Crystal & Space group & Functional & Remark & Cell volume V [Å³] & Number of atoms in the cell & Volume per atom [Å³] \\
\hline
FeCa$_2$O$_3$ & Immm & SevenNet-0 (machine-learned potential) & not the ground state & 154.4 & 12 & 12.87 \\